{"formula": "LaSc2LuO6", "sg": "P3m1", "case": "on the lattice of LaY2LuO6", "xc": "r²SCAN", "remark": "without LO-TO splitting", "maximum zone-center phonon frequency (no LO-TO splitting) [1/cm]": 663}
{"formula": "a-ZrO2 with an Ir3Ba metal gate", "xc": "r2SCAN with HSE06 band edges", "remark": "a learned potential made the glass; doubtful", "EF − Ev at the interface [eV]": 4.286}
{"formula": "SrB2Se4", "sg": "P21/c", "xc": "HSE", "calculated direct band gap [eV]": 3.10, "calculated band gap including spin-orbit coupling [eV]": 3.08}
{"formula": "rhombohedral NH4YbCl3", "sg": "R3, #146", "xc": "r²SCAN", "density of states effective mass for electrons [m_0]": 0.46, "effective DOS Nc (T = 300 K) [cm^-3]": 7.7e+18, "energy separation to the next conduction band [eV]": 1.09, "hole density-of-states effective mass [m_0]": 47, "NV (300 K) [cm^-3]": 8e+21, "energy separation ΔE to the next valence band [eV]": 0.00}
{"formula": "Sc3ZrCo4", "sg": "P4/mmm", "xc": "r²SCAN", "d ln M/d ln V": 1.87, "modulus of hydrostatic compression [GPa]": 111}
{"formula": "trigonal Sn3SeS2", "sg": "P-3m1, #164", "case": "119Sn Mössbauer parameters", "xc": "r2SCAN+rVV10", "site-averaged isomer shift δIS (CaSnO3 or SnO2 reference) [mm/s]": 3.75}
{"formula": "trigonal Ta3MoGa2C2", "sg": "P3m1, #156", "xc": "SOGGA", "enthalpy of formation [eV atom⁻¹]": -0.50}
{"formula": "Mg2RuH6", "sg": "Fm-3m", "case": "(111) surface", "xc": "r2SCAN+rVV10", "γ_surf [J m-2]": 0.63}
{"formula": "monoclinic Hf2ZrS2Se4", "sg": "C2/m, #12", "xc": "PET-OMat-S+D3(BJ) (machine-learned potential)", "minimum optical phonon frequency ω_min at the Γ point (imaginary modes negative) [1/cm]": 56.93}
{"formula": "monoclinic ZrMnAu6", "sg": "C2/m, #12", "xc": "r²SCAN", "unscreened plasma frequency [eV]": 4.34, "root mean square (RMS) electron velocity on the Fermi surface [×10⁵ m/s]": 5.97, "ρ0λ product [×10⁻¹⁶ Ω m²]": 16.6, "ħω_p,min [eV]": 3.79, "highest plasma frequency ωp in any direction [eV]": 4.84, "resistivity × MFP along the best axis [×10⁻¹⁶ Ω m²]": 13.3}
{"formula": "cubic Laves phase YPt2 (100)/tetragonal BaO2 (001) interface", "xc": "r2SCAN+rVV10", "remark": "this method failed a lab check: work of separation", "work of interfacial separation [J m-2]": 3.25}
{"formula": "LuCuGe", "sg": "P63mc", "xc": "PET-OMAD-S (machine-learned potential)", "minimum optical phonon frequency ω_min at the Γ point (imaginary modes negative) [1/cm]": 94.69}
{"formula": "orthorhombic MgScPt", "sg": "Cmcm, #63", "xc": "r2SCAN+SOC", "atomic volume [Å³/atom]": 18.6}
{"formula": "Mg3Pt4Zn", "sg": "I4/mmm", "xc": "r²SCAN", "bulk modulus [GPa]": 151}
{"formula": "CaHfN2", "sg": "R-3m", "xc": "r2SCAN shifted to the HSE06 gap", "static refractive index n(0)": 2.71, "electronic dielectric constant": 7.33, "refractive index at 589 nm": 3.08, "long-wavelength birefringence": 0.139, "double refraction for 589 nm light": 0.158, "direct absorption edge (α = 1 μm⁻¹) [eV]": 2.33}
{"formula": "Ba4PoSe3", "sg": "Pmmm", "xc": "r2SCAN+rVV10", "conduction-band effective mass [m_0]": 0.43}
{"formula": "tetragonal CaCuSF", "sg": "P4/nmm, #129", "case": "O(F) center", "xc": "r2SCAN with HSE06 band edges", "(0/-) acceptor level above the valence band [eV]": 0.11, "(0/-) acceptor level below the conduction band [eV]": 2.79}
{"formula": "Ga2AlB2P5", "sg": "R3m", "case": "+2% uniaxial strain along [0001]", "xc": "GGA-PBEsol", "harmonic mean of the directional hole effective masses [m_0]": 0.311, "strain energy [meV per atom]": 4.652, "axial stress under uniaxial loading (tensile positive) [GPa]": 4.519}
{"formula": "hexagonal Ga2P3O9F3", "sg": "P63/m, #176", "case": "hole carriers", "xc": "HSE06 with spin–orbit coupling", "remark": "The holes are so heavy that they may hop rather than move in bands, which the calculation assumes", "thermopower at 900 K for a doping level of 1e+18 cm⁻³ [μV/K]": 884, "thermopower at 900 K for a doping level of 1e+19 cm⁻³ [μV/K]": 686, "thermopower at 900 K for a doping level of 1e+20 cm⁻³ [μV/K]": 488, "thermopower at 900 K for a doping level of 1e+21 cm⁻³ [μV/K]": 290}
{"formula": "monoclinic BaN", "sg": "C2/m, #12", "xc": "HSE", "calculated electronic band gap [eV]": 1.25}
{"formula": "hexagonal BaNiSbH2", "sg": "P63/mmc, #194", "xc": "r²SCAN", "Ni quadrupolar coupling magnitude [MHz]": 0.894, "highest-frequency Ni NQR line [MHz]": 0.447, "electric field gradient Vzz at Sb [×10²¹ V/m²]": 1.12, "EFG asymmetry parameter η at the Sb site": 0.00, "Sb quadrupolar coupling magnitude [MHz]": 14.7, "highest-frequency Sb NQR line [MHz]": 4.41}
{"formula": "cubic K2TbNpO6", "sg": "Fm-3m, #225", "xc": "HSE", "remark": "4f levels left out", "calculated electronic band gap [eV]": 3.11}
{"formula": "rhombohedral MnNi2Al4", "sg": "R-3m, #166", "case": "Cu(Ni) center, 1-in-8 replacement", "xc": "GGA-PBEsol", "substitution energy [eV]": 0.79}
{"formula": "tetragonal CoGa3 (111)/cubic ZnTe (111)B interface, lattice match 3", "xc": "r2SCAN+rVV10", "shortest interatomic distance across the interface [Å]": 2.40, "interface dipole potential [eV]": -0.408}
{"formula": "cubic Sc6Sn2O", "sg": "Fm-3m, #225", "xc": "r²SCAN", "saturation magnetization [T]": 0.29, "spin polarization ratio at the Fermi level [%]": -24}
{"formula": "rhombohedral BiSbTe3", "sg": "R3m, #160", "xc": "r2SCAN+rVV10", "r2SCAN phonon thermal conductivity in the a direction at 300 K from Boltzmann transport theory [W m-1 K-1]": 1.85, "lattice thermal cond. κ_latt ∥ b (T = 300 K, r2SCAN, Boltzmann eq.) [W m-1 K-1]": 1.85, "lattice thermal conductivity along the c axis at 300 K (BTE, r2SCAN) [W m-1 K-1]": 0.63, "thermal-conductivity-weighted median phonon mean free path at 300 K from r2SCAN BTE calculations [nm]": 20.8, "direction-averaged phonon thermal conductivity of the isotopically pure crystal at 300 K from the Boltzmann transport equation with r2SCAN [W m-1 K-1]": 1.45, "four-phonon scattering fraction for heat-carrying modes at 300 K from the Boltzmann transport equation with r2SCAN [%]": 8.2, "experimental value": "BiSbTe3 (R-3m): thermal conductivity = 0.6 W/(m K) (single crystal, in the basal plane, 298 K, lattice part, p-type), thermal conductivity = 1 W/(m K) (lattice part, p-type)"}
{"formula": "Zr2Ag/β-Ga2O3 (100) metal-semiconductor junction", "xc": "r²SCAN", "interfacial energy [J m-2]": -4.43}
{"formula": "monoclinic CuAl (11-2)/SiO2 (100) (I-42d) interface", "xc": "r2SCAN+rVV10 with HSE06 band edges", "remark": "this method failed a lab check: a barrier's change between two metals on one substrate", "Ec − EF at the interface [eV]": 3.06, "EF − Ev at the interface [eV]": 4.77}
{"formula": "monoclinic KHgPdCl6", "sg": "C2, #5", "xc": "r2SCAN+rVV10", "calculated direct band gap [eV]": 1.03, "calculated band gap including spin-orbit coupling [eV]": 0.97}
{"formula": "monoclinic ZrO2", "sg": "P21/c", "case": "interstitial H next to interstitial O", "xc": "HSE", "binding energy Eb for (H(i)–O(i))^+ from H(i)^+ + O(i)^0 (positive if bound) [eV]": 0.18, "binding energy Eb for (H(i)–O(i))^- from H(i)^+ + O(i)^2- (positive if bound) [eV]": 1.01, "binding energy Eb for (H(i)–O(i))^3- from H(i)^- + O(i)^2- (positive if bound) [eV]": -0.16}
{"formula": "Gd3Rh2Ag", "sg": "P4/mmm", "xc": "r²SCAN", "real dielectric function ε1(633 nm)": -3.1, "optical dielectric constant (imaginary part, 633 nm)": 13}
{"formula": "Pd4Au4Ag", "sg": "I4/mmm", "case": "(100) surface, 4.2 Å film", "xc": "rev-vdW-DF2", "remark": "doubtful", "DOS within ~0.2 eV of EF [states/eV per atom]": 0.977}